compound; space group; method; result
Ga2GeTe4; #1; r2SCAN+rVV10; volume of the unit cell (Z = 1) 218.0 Å³
ordered CGe0.5Si4.5; #156; HSE06; volume of the unit cell (12 atoms) 203.0 Å³
Rb3Ti3O(PO4)3(P2O7); #29; MS2; volume of the unit cell (Z = 4) 1720 Å³
θ-Ni2Si; #194; LDA; "volume of the unit cell 61.81 Å³; number of formula units Z 2; volume per atom 10.30 Å³"
Sn3PO4F3; R3; WC; "volume of the unit cell (hexagonal axes) 539.0 Å³; number of formula units Z 3; volume per atom 16.33 Å³"
C14H11FN2OS; #2; r2SCAN+rVV10; "volume of the unit cell 628.8 Å³; number of formula units Z 2"
Na2SrSiS4; #82; PET-MAD-S 1.6 (machine-learned potential); "volume of the unit cell 398.8 Å³; number of formula units Z 2"
Bi16Zr7SiO40; Cm; r²SCAN; "volume of the unit cell 1692 Å³; number of formula units Z 2"
MgZn3S3Te; #38; PBE; "volume of the unit cell 370.4 Å³; number of atoms in the cell 16; volume per atom 23.15 Å³"
Zr4PdAg; #123; r²SCAN; "volume of the unit cell 124.0 Å³; number of formula units Z 1"
CuS; P63mc; LDA; "volume of the unit cell (Z = 8) 264.5 Å³; volume per atom 16.53 Å³"
MgHgS2; #31; LDA; "volume of the unit cell 169.1 Å³; number of formula units Z 2"
Bi2S6O21; #2; r²SCAN; "volume of the unit cell 783.0 Å³; number of atoms in the cell 58; volume per atom 13.50 Å³"
Al2GaB6; #166; LDA; "volume of the unit cell (hexagonal axes) 230.3 Å³; number of formula units Z 3"
Cu(OH)F; P21; r2SCAN+rVV10; volume of the unit cell (8 atoms) 70.88 Å³
W2TeReO12; Pmmm; PBEsol; "volume of the unit cell 220.8 Å³; number of formula units Z 1"